Computed values

the sodium zinc oxide Na2ZnO2 (I4/mmm) was studied in EV93 (remark: doubtful), where its directional harmonic mean hole mass ⟨1/mh*⟩⁻¹ equals 2.180 m_0.

Within Boltzmann equation in r2SCAN, with Te's mass set to 79, Ca4TeS3 (Pm-3m) (temperature: 300, grain: 20, mass of: Te, mass: 79.0) is found to have a wave-like tunneling fraction of the lattice thermal conductivity at room temperature from the Boltzmann transport equation in r2SCAN with the mass of one element altered of 4.48 %, a r2SCAN BTE 4ph share of heat-carrying phonon scattering at room temperature with mass substitution on one element of 15.5 %, a κ-weighted median phonon MFP at room temperature with mass substitution on one element (Boltzmann transport, r2SCAN meta-GGA) of 24.4 nm, a BTE-calculated LTC along the a axis at room temperature using r2SCAN with one element assigned a different mass of 5.99 W/(m K), a r2SCAN lattice thermal conductivity κ_lat in the b direction at room temperature from the Boltzmann transport equation with one element's mass altered of 5.99 W/(m K) and a κL along c at room temperature (r2SCAN BTE, mass of one atomic species changed) of 5.99 W/(m K).

Within r2SCAN+rVV10, the Mg-In-Bi compound Mg2In2Bi3 (P-1) is found to have an average volume per atom of 29.1 Å³/atom.

Within r2SCAN+U+rVV10, the magnesium cobalt manganese oxide MgCo2Mn4O12 (C2) is found to have an E_vac − E_CBM (monolayer) of 6.38 eV, a net magnetisation M of the isolated layer of 12 μB per formula unit, a monolayer thickness between outermost atomic centers of 6.88 Å, an interlayer distance in the bulk crystal of 9.47 Å and a min. interlayer contact length of 2.95 Å.

the calcium nickel nitride Ca2NiN2 (I4/mmm) was studied in PBEsol+SOC, where its maximum atom-resolved spin moment equals 0.921 Bohr magnetons and its largest magnitude of the atomic orbital moment μL equals 0.014 Bohr magnetons.

Within HISS, CaRuPb2O6 (R-3) (R-3 order with 57% unlike pairs) (remark: doubtful: the run may have ended in a false, metastable or unconverged electronic or spin state) is found to have a DOS near EF (about ±0.4 eV) of 0.177 states/eV per atom and a degree of spin polarisation around EF of 95.40 %.

Within r2SCAN meta-GGA, Heusler-type Mn3Si is found to have a magnetic moment of 0.25 Bohr magnetons per atom.

FeB-type ZrGe(001)/tetragonal LaOF(101) was studied in r2SCAN+rVV10 (remark: this method failed a lab check: work of separation), where its ideal work of separation equals 1.65 J m-2.

pyrite-type PdAs2(100) deposited on cubic BaSnO3(100) was studied in r2SCAN+rVV10 with HSE06 band edges (remark: this method failed a lab check: a barrier's change between two metals on one substrate), where its φBn equals -0.191 eV and its φBp equals 2.78 eV.

Within r2SCAN+U, MnAlO(PO4) (P21/c) (at 600 K) is found to have a 50% quantile of the κL-weighted phonon frequency distribution of 59 cm^-1 and a 90% quantile of the κL-weighted phonon frequency distribution of 227 cm^-1.

C13H13NO5 (Pc) was studied in r2SCAN+rVV10, where its effective mass mn* for electrons 2° away from the c axis equals 5.0 m_0, its electron mass parallel to the b-axis equals 8.2 m_0 and its effective mass of electrons at an angle of 2° to the normal of the (100) plane equals 33 m_0.

the gold aluminum sulfide AuAlS2 (P2/c) (+1.5% uniaxial strain along [001]) was studied in DFT (PBEsol), where its average volume per atom equals 18.6 Å³/atom.

SrPb3S4 (Cmmm) was studied in r2SCAN shifted to the HSE06 gap + SOC, where its computed E_onset − Eg equals 0.23 eV, its direct absorption edge (α = 10 μm⁻¹) equals 1.71 eV, its α_direct at λ = 589 nm equals 18 per μm and its ideal PCE at 0.5 μm absorber thickness (direct transitions only) equals 13.8 %.

Within HSE06 + SOC, valence-band holes in rhodium molybdenum oxide Rh2MoO6 (P42/mnm) is found to have a thermoelectric power at 600 K and a carrier density of 1e+18 cm⁻³ of 233 μV/K, a thermoelectric power at 600 K and a carrier density of 1e+19 cm⁻³ of 577 μV/K, a thermoelectric power at 600 K and a carrier density of 1e+20 cm⁻³ of 392 μV/K and a thermoelectric power at 600 K and a carrier density of 1e+21 cm⁻³ of 198 μV/K.

Within r2SCAN+rVV10, the magnesium mercury neptunium iodide MgHgNpI6 (P312) is found to have an average volume per atom of 44.2 Å³/atom.

a TlAs3O8(0001) slab (P-3) was studied in r2SCAN meta-GGA, where its specific surface energy equals 0.22 J m-2.

BiSn4Te2Se (P2/m) was studied in r2SCAN+rVV10, where its EFG Vzz (Bi) equals 8.20 ×10²¹ V/m², its EFG asymmetry parameter η at the Bi site equals 0.12, its magnitude of CQ(Bi) equals 83.7 MHz, its highest Bi NQR frequency equals 13.9 MHz, its EFG Vzz (Se) equals -2.40 ×10²¹ V/m² and its EFG asymmetry parameter η at the Se site equals 0.50.

Within r2SCAN+rVV10, the mercury cadmium telluride HgCd2Te3 (Cmc21) is found to have a constant-volume specific heat capacity at 298 K of 0.181 kJ/(kg K).

Within r2SCAN meta-GGA, the TiSi2/Ga2AsSb(001) contact is found to have an interface energy of 1.22 J m-2.

Within the RPA on a reaction (on r2SCAN's orbitals), SbAsS3 (P21/c) (reaction: uptake_O2) is found to have a −ΔE_RPA for O2 uptake of 3.78 eV per molecule.

Within r2SCAN meta-GGA, the cobalt beryllium silicide Co2Be9Si (P-4m2) is found to have a magnetic moment of 0.00 Bohr magnetons per atom.

Within r2SCAN meta-GGA, Cu2BS3 (Cc) is found to have an average volume per atom of 15.2 Å³/atom.

AgSnSbS4 (Imma) was studied in r2SCAN meta-GGA, where its band center ε_5s − E_VBM of occupied Sb states equals -7.93 eV, its n(Sb 5p) per atom summed over filled states equals 2.2, its n(S 3p) per atom summed over filled states equals 4.7 and its band center ε_3p − E_VBM of occupied S states equals -3.27 eV.

Within r2SCAN+rVV10 with HSE06 band edges, N on the Se site (NSe) in ScPSe3S (P-1) (site 2i at 0.12 0.54 0.79) is found to have a transition level ε(0/-) measured from the VBM of 0.64 eV and a transition level ε(0/-) measured down from the CBM of 1.36 eV.

Within HSE06 hybrid DFT, the (01-12) surface of Cs2KVF6 (R-3m) (ending in F over 2 Cs, from the bulk band edges) is found to have an E_vac − E_VBM of 4.81 eV.

η-carbide Mo3Ni3C was studied in r2SCAN meta-GGA, where its Mo 4d PDOS at EF (states/eV/Mo atom) equals 1.14, its Ni 3d PDOS at EF (states/eV/Ni atom) equals 1.16 and its C 2p PDOS at EF (states/eV/C atom) equals 0.24.

Within r2SCAN+rVV10, the Y-Ga-Bi compound Y2GaBi (Cmcm) is found to have an electronic DOS at the Fermi energy of 0.35 per eV per atom.

the potassium zirconium sulfide K4ZrS4 (P-1) was studied in r2SCAN+rVV10, where its conduction-band density-of-states effective mass equals 1.0 m_0, its effective density of states in the conduction band at room temperature equals 2.5e+19 cm^-3, its energy separation between the two lowest conduction bands equals 0.01 eV, its effective mass of holes equals 8.9 m_0, its density-of-states mass md* for holes equals 10 m_0 and its 300 K effective density of valence-band states NV equals 8.2e+20 cm^-3.

VMo3 (Fm-3m) was studied in vdW-DF-cx (remark: doubtful: it includes the strain energy of another functional's geometry), where its formation enthalpy equals -0.10 eV/atom.

Within r2SCAN meta-GGA, BaSr2In6 (P6/mmm) is found to have a dip position in the reflection spectrum of 520 nm and a reflectance at the dip of 39 %.

Within r2SCAN+rVV10, the lanthanum bismuth nitride La4Bi2N (I4/mmm) is found to have a n(La 5d) per atom summed over filled states of 1.9, a lanthanum 5d band centre (filled states only, Fermi level at zero) of -2.19 eV, a n(La 4f) per atom summed over filled states of 0.2, a lanthanum 4f band centre (filled states only, Fermi level at zero) of -1.96 eV, a n(Bi 6s) per atom summed over filled states of 1.6 and a bismuth 6s band centre (filled states only, Fermi level at zero) of -11.04 eV.

Within PET-OMat-S (machine-learned potential), the Mg-Ru-Ga compound Mg2Ru2Ga3 (C2/m) is found to have an average volume per atom of 17.0 Å³/atom.